1. AuCu4Sr2Ge3 (No. 115): r2SCAN interband ε2 (0.5 eV) 72, interband ε2 (0.75 eV) 39, interband ε2 (1 eV) 31, interband ε2 (1.25 eV) 24, interband ε2 (1.5 eV) 20, interband ε2 (2 eV) 11
2. PtIrKGe2 (No. 119): r2SCAN interband ε2 (3 eV) 12, interband ε2 (5 eV) 5.3
3. VSnS2 (No. 166): r2SCAN interband ε2 (3 eV) 8.3, interband ε2 (5 eV) 9.1
4. Bi4Ag3SrBa2 (No. 115): r²SCAN+rVV10 interband ε2 (0.5 eV) 15, interband ε2 (0.75 eV) 9.4, interband ε2 (1 eV) 7.6, interband ε2 (1.25 eV) 5.9, interband ε2 (1.5 eV) 7.7, interband ε2 (2 eV) 14
5. Pt4Pd3Nb (No. 139): r2SCAN interband ε2 (0.5 eV) 87, interband ε2 (0.75 eV) 84, interband ε2 (1 eV) 69, interband ε2 (1.25 eV) 71, interband ε2 (1.5 eV) 49, interband ε2 (2 eV) 31
6. BiGa4Mg5 (No. 123): r2SCAN interband ε2 (3 eV) 14, interband ε2 (5 eV) 2.7
7. CrMn2Si (No. 225): r2SCAN interband ε2 (0.5 eV) 37, interband ε2 (0.75 eV) 16, interband ε2 (1 eV) 16, interband ε2 (1.25 eV) 16, interband ε2 (1.5 eV) 14, interband ε2 (2 eV) 19
8. Y2NiSb2 (P63/mmc): r2SCAN interband ε2 (0.5 eV) 3.7, interband ε2 (0.75 eV) 15, interband ε2 (1 eV) 20, interband ε2 (1.25 eV) 29, interband ε2 (1.5 eV) 12, interband ε2 (2 eV) 16
9. ZnPtLa (No. 187): r2SCAN interband ε2 (3 eV) 9.8, interband ε2 (5 eV) 4.4
10. Ir3RhCa2As4 (No. 115): r2SCAN interband ε2 (3 eV) 8.2, interband ε2 (5 eV) 6.7
11. SnAl3Au4 (No. 25): r2SCAN interband ε2 (3 eV) 13, interband ε2 (5 eV) 4.1
12. YSc5Al4 (P4/mmm): r2SCAN interband ε2 (3 eV) 11, interband ε2 (5 eV) 5.4
13. TiCu5Au6 (Immm): r2SCAN interband ε2 (0.5 eV) 87, interband ε2 (0.75 eV) 64, interband ε2 (1 eV) 45, interband ε2 (1.25 eV) 36, interband ε2 (1.5 eV) 35, interband ε2 (2 eV) 29
14. Y6AsP3S2 (No. 12): r2SCAN interband ε2 (3 eV) 7.7, interband ε2 (5 eV) 8.1
15. IrYSi (No. 62): r2SCAN interband ε2 (3 eV) 13, interband ε2 (5 eV) 8.4
16. ordered SrGa3.5Al0.5 (No. 115): r2SCAN interband ε2 (0.5 eV) 41, interband ε2 (0.75 eV) 23, interband ε2 (1 eV) 18, interband ε2 (1.25 eV) 17, interband ε2 (1.5 eV) 21, interband ε2 (2 eV) 30
17. Ba2Pt4Ga3Ge (P-4m2): r2SCAN interband ε2 (3 eV) 8.0, interband ε2 (5 eV) 5.7
18. GaIn2Sr2 (No. 12): r2SCAN interband ε2 (0.5 eV) 22, interband ε2 (0.75 eV) 21, interband ε2 (1 eV) 19, interband ε2 (1.25 eV) 21, interband ε2 (1.5 eV) 26, interband ε2 (2 eV) 25
19. Y6Se5S (No. 12): r2SCAN interband ε2 (0.5 eV) 62, interband ε2 (0.75 eV) 68, interband ε2 (1 eV) 49, interband ε2 (1.25 eV) 23, interband ε2 (1.5 eV) 12, interband ε2 (2 eV) 4.9
20. Ga9HfSc2 (No. 123): r2SCAN interband ε2 (3 eV) 16, interband ε2 (5 eV) 12
21. Ga10NiSr3 (No. 47): r2SCAN interband ε2 (3 eV) 16, interband ε2 (5 eV) 6.2
22. Co2LaGeB (No. 107): r2SCAN interband ε2 (0.5 eV) 48, interband ε2 (0.75 eV) 38, interband ε2 (1 eV) 28, interband ε2 (1.25 eV) 19, interband ε2 (1.5 eV) 20, interband ε2 (2 eV) 16
23. Th5GeSb4 (I4/m): r²SCAN+rVV10 interband ε2 (0.5 eV) 13, interband ε2 (0.75 eV) 5.1, interband ε2 (1 eV) 2.8, interband ε2 (1.25 eV) 2.8, interband ε2 (1.5 eV) 5.1, interband ε2 (2 eV) 6.5
24. Au5Ag (No. 38): r2SCAN interband ε2 (0.5 eV) 51, interband ε2 (0.75 eV) 11, interband ε2 (1 eV) 4.6, interband ε2 (1.25 eV) 2.7, interband ε2 (1.5 eV) 2.2, interband ε2 (2 eV) 2.4